Calculated properties

With r2SCAN + SOC, we obtain for electrons in Sr2Mg2P3 [C2/m] (remark: The undoped crystal's own electrons and holes change the coefficient by 10 μV/K or more up to 10¹⁹ per cm³ at 900 K, and the second set's often at heavier doping and lower temperature too. Those values hang on the gap, and on giving electrons and holes the same relaxation time. r2SCAN usually makes a gap too narrow. HSE06 gives these bands a gap of 1.10 eV) a Seebeck coefficient at 600 K (doping 1e+18 per cm³) of -575 μV/K, a Seebeck coefficient at 600 K (doping 1e+19 per cm³) of -383 μV/K, a Seebeck coefficient at 600 K (doping 1e+20 per cm³) of -194 μV/K and a Seebeck coefficient at 600 K (doping 1e+21 per cm³) of -33 μV/K.
With DFT-r2SCAN, we obtain for Al4B6O15 [R3] a vibrational free energy (50 K) of 118 meV/atom, a vibrational free energy (100 K) of 118 meV/atom, a vibrational free energy (200 K) of 114 meV/atom, a vibrational free energy (298 K) of 107 meV/atom, a vibrational free energy (600 K) of 56 meV/atom and a vibrational free energy (1000 K) of -59 meV/atom.
Calculations on Cu$_4$ZrS$_4$ [No. 121] with DFT-r2SCAN yield a static dielectric constant of 9.7.
Calculations on carbon at the oxygen position in Sc$_3$ZnO [No. 176] (1 out of 6) with DFT-HSE06 (remark: doubtful) yield a substitution energy of 4.17 eV.
Calculations on Na$_2$Cr$_3$NbSe$_8$ [No. 10] with DFT-r2SCAN yield an energy above hull of 11 meV/atom, a cohesive energy of 3.79 eV/atom and a density of 4.69 g/cm³.
Calculations on a (0001)-oriented Ti$_2$CdC MAX phase surface with DFT-PBEsol yield a surface energy of 1.58 J/m2.
With DFT-r2SCAN, we obtain for Ca$_2$ScGaS$_5$ [No. 36] a gap slope with pressure of -34.6 meV/GPa, a calculated gap slope with log volume of 1.86 eV, a calculated least direct gap slope with log volume of 1.67 eV and a hydrostatic bulk modulus of 53.8 GPa.
With vdW-DF3-opt1, we obtain for BaSr$_2$CaMg$_4$Co$_4$Ga$_8$ [No. 139] a calculated band gap of 0.00 eV.
With r2SCAN+rVV10, we obtain for a-Zr$_{19.9}$Ta$_{7.7}$Hf$_{4.5}$O$_{67.9}$ (remark: a learned potential made the glass) a density of 6.80 g/cm³.
With DFT-r2SCAN, we obtain for Ca$_8$Rh$_3$Au$_2$ [No. 65] a nearest neighbours (Ca–Rh) of 2.94 Å and a nearest neighbours (Ca–Au) of 3.08 Å.
With DD-RSH-CAM, we obtain for HfSeHBr [No. 160] a calculated band gap of 2.88 eV.
Calculations on BaNdCuO$_2$(BO$_3$) [No. 100] with DFT-r2SCAN (remark: 4f levels left out; 4f moments left out) yield a gap slope with pressure of 5.7 meV/GPa, a calculated gap slope with log volume of -0.65 eV, a calculated least direct gap slope with log volume of 0.56 eV, a log moment slope with log volume of 0.00 and a hydrostatic bulk modulus of 114 GPa.
Calculations on Hf$_2$NiP [No. 11] with DFT-r2SCAN yield a states at the Fermi level per eV per atom of its element (Hf 5d) of 0.67, a states at the Fermi level per eV per atom of its element (Ni 3d) of 0.41 and a states at the Fermi level per eV per atom of its element (P 3p) of 0.073.
With AM05, we obtain for Y$_2$SSe$_2$ [No. 12] a hole mass (harmonic mean over directions) of 0.544 m_e.
With r2SCAN+rVV10, we obtain for Rb3As2Br9 [P-3m1] a nearest neighbours (As–Br) of 2.50 Å and a nearest neighbours (Rb–Br) of 3.68 Å.
With DFT-r2SCAN, we obtain for the (001) surface of Ag3AuF8 [C222] (ending in half a plane of AgF2 over Ag) an outer atoms move out from slab middle (Ag) of -0.77 Å.